Computed values

[r2SCAN+D4] BN [Imm2]: lowest optical vibration = 184 cm⁻¹, highest vibration at Γ, with the longitudinal shift = 1610 cm⁻¹, total width of the hyperbolic ranges = 342 cm⁻¹
[r2SCAN+rVV10] uranyl metaborate [C2/c]: lowest optical vibration = 24 cm⁻¹, highest vibration at Γ, with the longitudinal shift = 1573 cm⁻¹, total width of the hyperbolic ranges = 571 cm⁻¹, lowest polar vibration = 137 cm⁻¹
[r2SCAN+rVV10] NaSbTe₂ [R3̄m]: lowest optical vibration = 65 cm⁻¹, highest vibration at Γ, with the longitudinal shift = 183 cm⁻¹, frequency of Na in step with its own copies = 133 cm⁻¹
[r2SCAN+rVV10] Li₂TeCl₆ [P3̄1m]: lowest optical vibration = 85 cm⁻¹, lowest polar vibration = 109 cm⁻¹, width of negative permittivity between 30 and 330 cm⁻¹ = 152 cm⁻¹
[r2SCAN+rVV10] alpha-molybdenum trioxide: lowest optical vibration = 51 cm⁻¹, highest vibration at Γ, with the longitudinal shift = 1061 cm⁻¹
[r2SCAN+rVV10] TlBiGe₂Se₆ [P1]: lowest optical vibration = 22 cm⁻¹, highest vibration at Γ, with the longitudinal shift = 305 cm⁻¹, frequency of Tl in step with its own copies = 37 cm⁻¹
[r2SCAN+rVV10] niobium oxytrifluoride [Cmcm]: lowest optical vibration = 67 cm⁻¹, highest vibration at Γ, with the longitudinal shift = 1030 cm⁻¹, total width of the hyperbolic ranges = 740 cm⁻¹
[r2SCAN+rVV10] mercuric oxide [C2/c]: lowest optical vibration = 60 cm⁻¹, highest vibration at Γ, with the longitudinal shift = 663 cm⁻¹, total width of the hyperbolic ranges = 274 cm⁻¹
[r2SCAN+rVV10] KLaPdO₃ [C2/m]: lowest optical vibration = 91 cm⁻¹, highest vibration at Γ, with the longitudinal shift = 700 cm⁻¹, total width of the hyperbolic ranges = 387 cm⁻¹
[r2SCAN+rVV10] TlNdTe2 [R-3m]: lowest optical vibration = 45 cm⁻¹, highest vibration at Γ, with the longitudinal shift = 159 cm⁻¹, frequency of Tl in step with its own copies = 47 cm⁻¹